Computed values

## AgGa3Sb2Te2 (P-4m2)
r2SCAN+rVV10 results
volume of the conventional unit cell: 234.9 Å³
number of formula units Z: 1